Computed values

LDA predicts that monoclinic strontium zinc tungstate has a unit cell volume (20 atoms) of 241.6 Å³.
r2SCAN predicts that BrIMg in No. 164 has a unit-cell volume (6 atoms) of 191.8 Å³.
PBE gives LiSbF6 in R-3 a unit-cell volume (hexagonal axes, Z = 3) of 353.3 Å³.
r²SCAN+rVV10 gives K₂SrTe₂ in No. 164 a cell volume of 200.3 Å³ and a number of atoms in the cell of 5.
r2SCAN predicts that Co₆IrPt in No. 187 has a cell volume V of 94.96 Å³ and a number of formula units Z of 1.
BLYP gives MgCu2 in Fd-3m a volume of the conventional unit cell (Z = 8) of 362.9 Å³.
PBE predicts that K₂NbO₆Ta in No. 160 has a unit cell volume (hexagonal axes) of 396.2 Å³ and a number of formula units Z of 3.
r2SCAN predicts that CuPdPtSn in No. 119 has a volume of the unit cell of 123.3 Å³, a number of atoms in the cell of 8 and a volume per atom of 15.41 Å³.
PET-OMat-S+D3(BJ) (machine-learned potential) gives diphosphorus trisulfide (P₂S₃) in No. 14 a unit cell volume of 431.7 Å³ and a number of formula units Z of 4.
r²SCAN+SOC gives HgMg₃S₃Se in No. 8 a unit-cell volume of 388.4 Å³, a number of formula units Z of 2 and a volume per atom of 24.28 Å³.
r2SCAN predicts that Ag₂F₈PdSn in No. 2 has a unit cell volume (12 atoms) of 182.2 Å³ and a volume per atom of 15.18 Å³.
WC gives AlCu₂GaS₄ in No. 82 a volume of the unit cell of 295.5 Å³ and a number of formula units Z of 2.